Simulation summary

Formula, Symmetry, Theory, Result
A-type Y2O3, P-3m1, DFT (PBEsol), volume of the unit cell (5 atoms) 65.87 Å³
MoSi2-type Ti2Pd, I4/mmm, r2SCAN meta-GGA, unit-cell volume 95.55 Å³; number of atoms in the cell 6